Calculated properties

Crystal	Space group	Theory	Result	expt.
Ag2Se	Cmcm	r²SCAN	electron mass (along b) 0.19 m_e; electron mass (along a) 0.30 m_e; electron mass (along c) 0.53 m_e	Ag2Se (P212121): electron mass 0.19 m_e (in equilibrium with silver)
CeGe2Ni	No. 63	r²SCAN	elastic constant (C11) 150 GPa; elastic constant (C12) 63.7 GPa; elastic constant (C13) 50.1 GPa; elastic constant (C22) 170 GPa; elastic constant (C23) 75.0 GPa; elastic constant (C33) 177 GPa	-
SrCeO3	Pnma	r²SCAN	field gradient Vzz (Sr) -5.81 ×10²¹ V/m²; field gradient's asymmetry (Sr) 0.40; quadrupole coupling size (Sr) 42.9 MHz; highest NQR line (Sr) 7.05 MHz; field gradient Vzz (Ce) 5.45 ×10²¹ V/m²; field gradient's asymmetry (Ce) 0.20	-
Ga2MnO8Te	No. 65	r2SCAN+U shifted to the HSE06 gap	onset of direct absorption at 1 per μm 3.47 eV; computed onset above band gap 0.50 eV; onset of direct absorption at 10 per μm 4.13 eV; direct absorption at 589 nm 0.00 per μm; efficiency of an ideal solar cell 0.5 μm thick by direct absorption 2.1 %	-